Computed values

* SnS2 (tin sulfide), sheet, bilayer, 0° twist, S atop S: PET-OMAD-S+D3(BJ) (machine-learned potential) binding energy of the two layers 0.290 J/m²
* LuNi2Ga2 in I4/mmm: PET-OMat-S (machine-learned potential) (remark: without LO-TO splitting) highest zone-center phonon 260 cm-1
* Ti3O5 (titanium oxide) in C2/m, no. 12, double counting: fixed, kelvin: 600: PBEsol+DMFT at 600 K with a fixed double counting magnetic ions' share of the states at the poorer edge of the gap by DMFT, taken as 0 if there is no gap or a wide band sets it 0.0 %
* β-K2Te2: r2SCAN+rVV10 density 3.41 g/cm³, cohesive energy 2.71 eV/atom